First-principles data

1. CrGeRuO6 in P42nm, temperature: 300: r2SCAN+U (remark: without scattering by spins) largest eigenvalue of κ_lat (r2SCAN+U, phonon BTE, T = 300 K) 28.18 W/m-K, r2SCAN+U BTE mean phonon thermal conductivity at 300 K neglecting phonon-isotope scattering 27.45 W/m-K, lattice thermal conductivity along the a axis at 300 K from the Boltzmann transport equation with r2SCAN+U 25.78 W/m-K, b-axis κL at 300 K from the phonon BTE with r2SCAN+U 25.78 W/m-K, c-axis lattice thermal conductivity at 300 K from the Boltzmann transport equation with r2SCAN+U 28.18 W/m-K
2. Lu2MoO6 in C2/c, temperature: 300: r2SCAN+U largest eigenvalue of κ_lat (r2SCAN+U, phonon BTE, T = 300 K) 3.29 W/m-K, r2SCAN+U BTE mean phonon thermal conductivity at 300 K neglecting phonon-isotope scattering 2.73 W/m-K, four-phonon contribution to the total scattering rate of heat-carrying phonons at 300 K (BTE, r2SCAN+U) 7.2 %, MFP above which phonons contribute half of κL at 300 K from the Boltzmann transport equation with r²SCAN+U 20.8 nm, lattice thermal conductivity along the a axis at 300 K from the Boltzmann transport equation with r2SCAN+U 2.55 W/m-K, b-axis κL at 300 K from the phonon BTE with r2SCAN+U 2.36 W/m-K